Simulation summary

Crystal, Space group, Functional, Unit cell volume [Å³], Number of formula units Z
HfZrTa₂O₈, C222, PBE, 330.4, 2